Crystal & Symmetry & System & Method & Remark & Result \\
\hline
SrMg8Ag4 & I4/mmm & - & r²SCAN & - & interband ε2 (0.5 eV) 123; interband ε2 (0.75 eV) 61; interband ε2 (1 eV) 31; interband ε2 (1.25 eV) 17; interband ε2 (1.5 eV) 12; interband ε2 (2 eV) 7.8 \\
CuPuSnS3 & P21/m & - & r²SCAN & - & mean Bader charge (Cu) 0.43 e; mean Bader charge (Pu) 1.79 e; mean Bader charge (Sn) 1.08 e; mean Bader charge (S) -1.10 e \\
Al$_2$Te$_2$Se & Imm2, no. 44 & T/K = 600 & r2SCAN+rVV10 & - & median speed (heat carriers along the worst direction) 1.2 km/s; median lifetime (heat carriers along the worst direction) 16 ps \\
KNa$_4$CuO$_2$Se & P4/mmm, no. 123 & +1.5% [001] uniaxial strain & r²SCAN & - & lowest optical phonon at the zone centre (negative if imaginary) 71.72 cm⁻¹; mean electronic relative permittivity 3.333; long-wavelength refractive index (mean over directions) 1.826 \\
CuPd(110)/CuAlO$_2$(01−12) & - & - & r2SCAN+rVV10 with HSE06 band edges & - & electron barrier 1.87 eV \\
GeSiS4 & I-4 & Al on Ge's site, in the growth that favours it most & r2SCAN with HSE06 band edges & further charges may be stable & formation energy with Fermi level in mid gap 0.23 eV \\
Ti3Mo2Zn & Cmmm & - & r²SCAN & - & electrons per atom (filled shells, Ti 3d) 2.9; band centre from the Fermi level (filled shells, Ti 3d) -1.48 eV; electrons per atom (filled shells, Mo 4d) 5.6; band centre from the Fermi level (filled shells, Mo 4d) -1.69 eV; electrons per atom (filled shells, Zn 3d) 9.9; band centre from the Fermi level (filled shells, Zn 3d) -7.10 eV \\
Cu$_6$FeSnS$_8$ & F-43m, no. 216 & - & HSE06 & - & computed band gap 0.0 eV \\
K$_4$PdP$_2$S$_8$ & P-1, no. 2 & - & r2SCAN+rVV10 & - & elastic constant (C44) 11.9 GPa; elastic constant (C55) 7.5 GPa; elastic constant (C66) 8.6 GPa; elastic constant (C14) -0.5 GPa; elastic constant (C15) -1.4 GPa; elastic constant (C16) -0.1 GPa \\
C$_6$Cl$_2$N$_2$S$_4$ & P2$_1$/c, no. 14 & +2.4% biaxial strain parallel to (001) & HSE06+D3 & doubtful & mean electron effective mass 1.90 electron masses \\
Mg2Y2AgAu3 & I4mm & - & r²SCAN & without LO-TO splitting & highest zone-center phonon frequency 228 cm⁻¹ \\
Mg$_7$Au$_2$In & I4/mmm, no. 139 & - & r²SCAN & - & width of hyperbolic range 0.00 eV; mean interband ε2 from 800 to 2500 nm 33 \\
CsNbB2O6 & Pmn21 & - & r²SCAN & - & electron Frohlich coupling 3.37; electron polaron binding 232 meV; electron polaron mass 2.2 m_e; mean longitudinal polar phonon 65 meV \\
AlSiP$_3$ & Pnma, no. 62 & T/K = 600 & r²SCAN & - & frequency below which heat is carried (50%) 80 cm-1; frequency below which heat is carried (90%) 221 cm-1 \\
Ba$_2$SmInS$_5$ & Cmc2$_1$, no. 36 & - & r2SCAN+rVV10 & - & volume 27 Å³ per atom \\
Sc$_5$GaP$_6$ & P4/mmm, no. 123 & - & r²SCAN & - & density of states within about 0.4 eV of the Fermi level 0.193 states/eV per atom \\